First-principles data

- NpNCl (P4/nmm), (001) face: DFT-r2SCAN E_ads of OH (this calculation's functional) 0.07 eV